Computed values

When Sc3Ir2Cd3 (P-62m, No. 189) is calculated with DFT-r2SCAN, the mean density of states in a window of roughly ±0.2 eV centred on EF is 0.603 states/eV per atom, the VRH shear modulus G is 41.55 GPa, the modulus of elasticity (Hill average) is 110.2 GPa, the C11 is 165.1 GPa, the C12 is 90.76 GPa and the C13 is 71.18 GPa.
We ran r2SCAN+rVV10 on MgRhP (P63/mmc) and found that its crystallographic density Dx is 5.33 g/cc, its energy relative to competing phases is 233 meV per atom, its cohesive energy Ec is 4.32 eV per atom and its density of states at the Fermi level is 0.54 per eV per atom.